TiFe2Co5 (I4/mmm)
functional: r²SCAN
Fe–Co nearest-neighbor distance: 2.43 Å
nearest-neighbour Co–Co distance: 2.52 Å
Ti–Co nearest-neighbor distance: 2.52 Å

Pt2Zn3Al (Fd-3m)
functional: r²SCAN
Pt–Zn nearest-neighbor distance: 2.53 Å
Pt–Al nearest-neighbor distance: 2.54 Å